DFT results

Si2CN4 (100)/Ag (111) interface; r2SCAN+rVV10 (remark: this method missed its lab check); electronic permittivity of the film along the normal: 2.89